We ran r²SCAN+U on KNa3FeO5 (space group P-1) and found that its mass loss as O2 in the first decomposition step is 4.9 %.

When LiNiO2 (space group I4_1/amd) is calculated with r²SCAN+U, the mass loss as O2 in the first decomposition step is 8.2 %.